Computed values

At the PET-OMAD-S (machine-learned potential) level, PtSbAs [P21/c] shows a unit cell volume (Z = 4) of 251.6 Å³.
At the vdW-DF level, Au3PSe4 [I-42m] shows a unit-cell volume of 451.3 Å³ and a number of atoms in the cell of 16.
At the PBEsol level, Pb2CuAuO4 [P4/mmm] shows a unit cell volume (Z = 1) of 121.8 Å³ and a volume per atom of 15.23 Å³.
According to r2SCAN+U, lanthanum orthoferrite [I4/mcm] has a volume of the conventional unit cell of 242.2 Å³ and a number of atoms in the cell of 20.